First-principles data

[r²SCAN+U] CsCoVF6 (P-1): average QTAIM charge of Cs = 0.95 e, average QTAIM charge of Co = 1.56 e, average QTAIM charge of V = 2.13 e, average QTAIM charge of F = -0.77 e
[r²SCAN] Ti3Ta3Sn2 (R32) (remark: metallic, and in good metals electrons carry most of the heat): B/G = 3.63, P-wave velocity V_P = 4.37 km s⁻¹, transverse acoustic velocity = 1.96 km s⁻¹, Debye sound velocity v_D = 2.21 km s⁻¹, Debye temperature θ_D = 251 K, theoretical minimum κ_L = 0.67 W/mK
[r²SCAN] La2CuN (Cmcm): average volume of lanthanum atoms by Bader partitioning = 23.4 Å^3, average volume of copper atoms by Bader partitioning = 21.8 Å^3, average volume of nitrogen atoms by Bader partitioning = 17.0 Å^3
[r²SCAN+U+rVV10] FrBiMnCl6 (P312): spontaneous magnetization = 0.18 T
[r²SCAN] NbIr4Zn3 (P4/mmm): shear elastic modulus = 97.3 GPa, tensile modulus = 258 GPa, Poisson ratio = 0.33, volumetric mass density = 15.5 g/cm^3, K = 246 GPa, A_U = 0.64
[HSE] VP2O7 (Fdd2): magnitude of the largest V magnetic moment within atomic spheres = 0.71 μB, magnitude of the largest O magnetic moment within atomic spheres = 0.12 μB
[HSE] CsK2TcO4 (I-42m): calculated lowest direct bandgap = 2.61 eV
[HSE] RbK4Ag3F12 (Im-3): magnitude of the largest Ag magnetic moment within atomic spheres = 0.41 μB
[HSE] Cd3ZnSe3Te (Cm), (010) surface, 6.4 Å film: surface energy γ = 0.26 J/m^2
[rev-vdW-DF2] HfZrTaS6 (Cm): formation energy from the elements = -1.52 eV/atom
[r²SCAN] interfacial arsenic impurity on silicon lattice sites, epitaxial NiSi2(111) on Si(111), type B, 0.49×10¹⁴ per cm² (remark: an idealized interface; this method failed its lab check): interfacial segregation energy (Si bulk reference) = -0.45 eV, interface segregation energy with respect to a bulk-like site in NiSi2 = -1.10 eV, electron barrier change due to interface doping, Φ_Bn(doped) − Φ_Bn(clean) = -0.14 eV
[r²SCAN+rVV10] NbNi2Te3 (P21/m): bulk modulus K = 38 GPa
[r²SCAN+rVV10] KLiSrCl4 (P21/m): electric field gradient V_zz at K = -0.86 ×10²¹ V/m², η of the EFG at K = 0.63, size of the K NMR quadrupolar coupling C_Q = 1.26 MHz, position of the highest-frequency peak in the potassium NQR spectrum = 0.671 MHz, electric field gradient V_zz at Li = -0.047 ×10²¹ V/m², η of the EFG at Li = 0.11
[r²SCAN+rVV10] Ni(NH2SO3)2·4H2O (P-1): V/N = 8.7 Å³ per atom
[r²SCAN] YFeRh4Ga2 (P4/mmm): resistivity × MFP, worst axis = 39.1 ×10⁻¹⁶ Ω m², transport spin polarization P_t = 49 %
[r²SCAN and r²SCAN+rVV10] BiCO3 (R-3m): optical dielectric constant = 5.24, ionic permittivity = 47.7, RI = 2.29, birefringence magnitude = 0.074, sub-gap reflectivity R = 0.154, electronic part of the polarisability (α_el) = 9.29 Å³ per formula unit